Computed values

Within PBEsol+DMFT, GdGeNi$_{4}$ (Cmmm) is found to have a Sommerfeld coefficient of 12.708 mJ/(mol K²). Within r2SCAN, ScAg2Sn (P4/mmm) is found to have an energy above hull (E$_{hull}$) of 98 meV/atom, a cohesive energy (E$_{coh}$) of 3.53 eV atom⁻¹, a total density of states (TDOS) at E$_{F}$ of 0.49 per eV per atom, a band value of the electronic specific heat coefficient of 4.60 mJ/(mol K²), a D$_{calc}$ of 7.92 g cm⁻³ and a ΔH$_{f}$ (incl. SOC) of -0.277 eV atom⁻¹. Ga$_{2}$MgPt$_{4}$Sc (P4/mmm) was studied in r2SCAN, where its energy above hull (E$_{hull}$) equals 74 meV/atom, its cohesive energy (E$_{coh}$) equals 5.17 eV atom⁻¹, its total density of states (TDOS) at E$_{F}$ equals 0.28 per eV per atom, its band value of the electronic specific heat coefficient equals 5.20 mJ/(mol K²), its D$_{calc}$ equals 13.19 g cm⁻³ and its ΔH$_{f}$ (incl. SOC) equals -0.866 eV atom⁻¹. Mg$_{6}$Y$_{2}$Zr (P6/mmm) was studied in r2SCAN, where its energy above hull (E$_{hull}$) equals 81 meV/atom, its cohesive energy (E$_{coh}$) equals 2.69 eV atom⁻¹, its total density of states (TDOS) at E$_{F}$ equals 0.73 per eV per atom, its band value of the electronic specific heat coefficient equals 15.57 mJ/(mol K²) and its D$_{calc}$ equals 3.08 g cm⁻³.